Calculated properties

According to r2SCAN, Ca2Pd7InP3 (I-4m2) has a dip position in the reflection spectrum of 480 nm and a reflectivity at the dip wavelength of 46 %.

At the r2SCAN level, La2AgSn (Fm-3m) shows a dip position in the reflection spectrum of 550 nm and a reflectivity at the dip wavelength of 50 %.

At the r2SCAN level, YMg5Ir2 (Immm, No. 71) shows a dip position in the reflection spectrum of 410 nm and a reflectivity at the dip wavelength of 52 %.

According to r2SCAN, BiPd2O4 (I4_1/a, No. 88) has a dip position in the reflection spectrum of 540 nm and a reflectivity at the dip wavelength of 23 %.

At the r2SCAN+rVV10 level, NH4Te2·NH3 (P1, No. 1) shows a dip position in the reflection spectrum of 680 nm and a reflectivity at the dip wavelength of 13 %.

According to r2SCAN, Ba2LaAg3O6 (P4/mmm) has a dip position in the reflection spectrum of 570 nm and a reflectivity at the dip wavelength of 9 %.

According to r2SCAN, BaSrAu2 (P4/mmm, No. 123) has a dip position in the reflection spectrum of 440 nm and a reflectivity at the dip wavelength of 16 %.

At the r2SCAN level, Ba2Si3 (Cmcm, No. 63) shows a dip position in the reflection spectrum of 610 nm and a reflectivity at the dip wavelength of 27 %.

According to r2SCAN, MgHfNiIr (F-43m, No. 216) has a dip position in the reflection spectrum of 540 nm and a reflectivity at the dip wavelength of 34 %.

According to r2SCAN, Co2NiSi (I-4m2, No. 119) has a dip position in the reflection spectrum of 720 nm and a reflectivity at the dip wavelength of 57 %.

According to r2SCAN, Sc2MgPt4Zn (R-3m, No. 166) has a dip position in the reflection spectrum of 400 nm and a reflectivity at the dip wavelength of 31 %.

According to r2SCAN, MnRuRhSn (F-43m) has a dip position in the reflection spectrum of 580 nm and a reflectivity at the dip wavelength of 46 %.

At the r2SCAN level, YNiBi2 (P4/nmm, No. 129) shows a dip position in the reflection spectrum of 390 nm and a reflectivity at the dip wavelength of 42 %.

At the r2SCAN level, Mg3Pd4Sn2 (P-3m1, No. 164) shows a dip position in the reflection spectrum of 570 nm and a reflectivity at the dip wavelength of 33 %.

At the r2SCAN level, Ti2PdAs2 (P6_3/mmc, No. 194) shows a dip position in the reflection spectrum of 410 nm and a reflectivity at the dip wavelength of 40 %.

According to r2SCAN, Ba2CaAg2 (P4/mbm, No. 127) has a dip position in the reflection spectrum of 460 nm and a reflectivity at the dip wavelength of 41 %.

According to r2SCAN, Sr2NbO4 (I4/mmm) has a dip position in the reflection spectrum of 630 nm and a reflectivity at the dip wavelength of 5 %.

According to r2SCAN+rVV10, CaLaY2Te4 (P2/m, No. 10) has a dip position in the reflection spectrum of 520 nm and a reflectivity at the dip wavelength of 10 %.

According to r2SCAN, Mg4HfIn5 (P4/mmm, No. 123) has a dip position in the reflection spectrum of 500 nm and a reflectivity at the dip wavelength of 67 %.

According to r2SCAN, Mg4Ag2Zn (R-3m, No. 166) has a dip position in the reflection spectrum of 690 nm and a reflectivity at the dip wavelength of 69 %.

According to r2SCAN, Mg6NiBi2 (P-62m, No. 189) has a dip position in the reflection spectrum of 490 nm and a reflectivity at the dip wavelength of 60 %.

At the r2SCAN level, SrNi2GeP (I4mm, No. 107) shows a dip position in the reflection spectrum of 440 nm and a reflectivity at the dip wavelength of 33 %.

According to r2SCAN, SrNiRhAl5 (Imm2, No. 44) has a dip position in the reflection spectrum of 400 nm and a reflectivity at the dip wavelength of 43 %.

At the r2SCAN level, Sc6Pd5Sn (Cmmm, No. 65) shows a dip position in the reflection spectrum of 460 nm and a reflectivity at the dip wavelength of 27 %.